Simulation summary

Y2SiSe [I41/amd], temperature: 300, grain: 20, mass of: Si, mass: 79.0 | Boltzmann equation in r2SCAN, with Si's mass set to 79 (remark: without scattering by electrons; metallic, and in good metals electrons carry most of the heat; the lattice part leaves out scattering by electrons, so may be too high) | r2SCAN lattice thermal conductivity κ_lat in the b direction at room temperature from the Boltzmann transport equation with one element's mass altered 26.95 W/m-K | κL along c at room temperature (r2SCAN BTE, mass of one atomic species changed) 17.04 W/m-K | average lattice thermal conductivity at room temperature for a grain size of 20 nm (BTE, r2SCAN, atomic mass of one element modified) 6.99 W/m-K